triclinic C₈H₁₈MnN₁₆O₆ [P-1, triclinic]
functional: r2SCAN+rVV10
volume magnetization μ_0M: 0.13 T

Hg2PuO5 [C2/c]
functional: r²SCAN
volume magnetization μ_0M: 0.19 T

hexagonal CrCoAs [P-62m, hexagonal]
functional: r²SCAN
volume magnetization μ_0M: 1.25 T
spin polarisation at the Fermi level: -44 %

orthorhombic Fe₄PdPt₃ [Pmmm, orthorhombic]
functional: r²SCAN
volume magnetization μ_0M: 1.50 T
spin polarisation at the Fermi level: -58 %